Simulation summary

- amorphous Zr–Ti–O (26.3 at.% Zr, 7 at.% Ti and 66.7 at.% O): r2SCAN+rVV10 (remark: a learned potential made the glass) phonon contribution to the entropy at 300 K 2.19 k_B per atom, phonon zero-point energy 70.0 meV per atom
- amorphous GeSbTeSe (atomic ratio Ge:Sb:Te:Se = 30:8:27:35): r2SCAN+rVV10 (remark: a learned potential made the glass) phonon contribution to the entropy at 300 K 5.27 k_B per atom, phonon zero-point energy 23.8 meV per atom
- amorphous AsTeSe (atomic ratio As:Te:Se = 40:17:43): r2SCAN+rVV10 (remark: a learned potential made the glass) phonon contribution to the entropy at 300 K 5.23 k_B per atom, phonon zero-point energy 24.5 meV per atom
- amorphous Si–Ca–Zr–B–O (19.9 at.% Si, 7.2 at.% Ca, 6.2 at.% Zr, 2.9 at.% B and 63.8 at.% O): r2SCAN+rVV10 (remark: a learned potential made the glass) phonon contribution to the entropy at 300 K 1.95 k_B per atom, phonon zero-point energy 92.4 meV per atom
- amorphous Nb–W–Ta–O (9.8 at.% Nb, 9.8 at.% W, 7.6 at.% Ta and 72.8 at.% O): r2SCAN+rVV10 (remark: a learned potential made the glass; the cells have voids) phonon contribution to the entropy at 300 K 2.50 k_B per atom, phonon zero-point energy 73.0 meV per atom
- amorphous GeSbSeS (atomic ratio Ge:Sb:Se:S = 7:31:12:50): r2SCAN+rVV10 (remark: a learned potential made the glass) phonon contribution to the entropy at 300 K 4.46 k_B per atom, phonon zero-point energy 32.6 meV per atom
- amorphous WAlSi (atomic ratio W:Al:Si = 65:6:29): r2SCAN (remark: a learned potential made the glass; some cells are partly ordered) phonon contribution to the entropy at 300 K 3.81 k_B per atom, phonon zero-point energy 37.4 meV per atom
- amorphous Al–Hf–O (20.2 at.% Al, 16.5 at.% Hf and 63.3 at.% O): r2SCAN+rVV10 (remark: a learned potential made the glass) phonon contribution to the entropy at 300 K 2.00 k_B per atom, phonon zero-point energy 79.4 meV per atom
- amorphous SnAsSbTe (atomic ratio Sn:As:Sb:Te = 15:50:5:30): r2SCAN+rVV10 (remark: a learned potential made the glass) phonon contribution to the entropy at 300 K 5.40 k_B per atom, phonon zero-point energy 21.9 meV per atom
- amorphous Si–Al–Zr–O–N (26.1 at.% Si, 7.6 at.% Al, 4.2 at.% Zr, 42.9 at.% O and 19.3 at.% N): r2SCAN+rVV10 (remark: a learned potential made the glass) phonon contribution to the entropy at 300 K 1.59 k_B per atom, phonon zero-point energy 100 meV per atom
- amorphous Si77Zr18B5 oxynitride with 26% N: r2SCAN+rVV10 (remark: a learned potential made the glass) phonon contribution to the entropy at 300 K 1.66 k_B per atom, phonon zero-point energy 101 meV per atom
- amorphous Hf–Y–Si–O (21.2 at.% Hf, 12 at.% Y, 2.1 at.% Si and 64.7 at.% O): r2SCAN+rVV10 (remark: a learned potential made the glass) phonon contribution to the entropy at 300 K 2.45 k_B per atom, phonon zero-point energy 67.0 meV per atom
- amorphous Co79B11Si10: r2SCAN (remark: a learned potential made the glass) phonon contribution to the entropy at 300 K 3.10 k_B per atom, phonon zero-point energy 45.8 meV per atom
- amorphous Fe68B23Cr9: r2SCAN (remark: a learned potential made the glass) phonon contribution to the entropy at 300 K 2.95 k_B per atom, phonon zero-point energy 50.5 meV per atom
- amorphous Ta–Ga–Hf–O (22 at.% Ta, 5.2 at.% Ga, 3.4 at.% Hf and 69.5 at.% O): r2SCAN+rVV10 (remark: a learned potential made the glass) phonon contribution to the entropy at 300 K 2.45 k_B per atom, phonon zero-point energy 71.5 meV per atom
- amorphous GeSiSeS (atomic ratio Ge:Si:Se:S = 16:24:16:44): r2SCAN+rVV10 (remark: a learned potential made the glass) phonon contribution to the entropy at 300 K 3.64 k_B per atom, phonon zero-point energy 45.9 meV per atom
- amorphous SiAsTeS (atomic ratio Si:As:Te:S = 6:27:49:18): r2SCAN+rVV10 (remark: a learned potential made the glass) phonon contribution to the entropy at 300 K 5.15 k_B per atom, phonon zero-point energy 27.5 meV per atom
- amorphous Sn–Zn–Al–O (23.2 at.% Sn, 7.4 at.% Zn, 6.3 at.% Al and 63.2 at.% O): r2SCAN+rVV10 (remark: a learned potential made the glass) phonon contribution to the entropy at 300 K 2.31 k_B per atom, phonon zero-point energy 70.6 meV per atom
- amorphous Al–La–Ti–O (28.6 at.% Al, 6.3 at.% La, 4.3 at.% Ti and 60.9 at.% O): r2SCAN+rVV10 (remark: a learned potential made the glass) phonon contribution to the entropy at 300 K 1.86 k_B per atom, phonon zero-point energy 82.9 meV per atom
- amorphous In–Al–Hf–O (28.8 at.% In, 5.1 at.% Al, 5.1 at.% Hf and 61 at.% O): r2SCAN+rVV10 (remark: a learned potential made the glass) phonon contribution to the entropy at 300 K 2.55 k_B per atom, phonon zero-point energy 64.6 meV per atom
- amorphous Si63C23H14 at 2.222 g/cm³: r2SCAN+rVV10 (remark: a learned potential made the glass) phonon contribution to the entropy at 300 K 1.71 k_B per atom, phonon zero-point energy 99.4 meV per atom
- amorphous Hf–Lu–Al–O–N (29.3 at.% Hf, 6.4 at.% Lu, 4.4 at.% Al, 29.9 at.% O and 29.9 at.% N): r2SCAN+rVV10 (remark: a learned potential made the glass) phonon contribution to the entropy at 300 K 2.50 k_B per atom, phonon zero-point energy 68.1 meV per atom
- amorphous In–Sn–Hf–O (29 at.% In, 6.5 at.% Sn, 2.7 at.% Hf and 61.8 at.% O): r2SCAN+rVV10 (remark: a learned potential made the glass) phonon contribution to the entropy at 300 K 2.66 k_B per atom, phonon zero-point energy 61.8 meV per atom
- amorphous Si–O–B–Na–Ca–Mg (21.8 at.% Si, 58.8 at.% O, 3.4 at.% B, 11.8 at.% Na, 2.5 at.% Ca and 1.6 at.% Mg): r2SCAN+rVV10 (remark: a learned potential made the glass) phonon contribution to the entropy at 300 K 2.06 k_B per atom, phonon zero-point energy 92.2 meV per atom